Ag2CdSiTeSe3 (#8)
functional: r²SCAN + spin-orbit coupling
remark: The undoped crystal's own electrons and holes change the coefficient by 10 μV/K or more up to 10¹⁸ per cm³ at 600 K and up to 10¹⁹ at 900 K, and the second set's often at heavier doping and lower temperature too. Those values, of which some even have their sign reversed, hang on the gap, and on giving electrons and holes the same relaxation time. r2SCAN usually makes a gap too narrow. HSE06 gives these bands a gap of 1.20 eV
undoped Seebeck coefficient (600 K): -385 μV/K
undoped Seebeck coefficient (900 K): -256 μV/K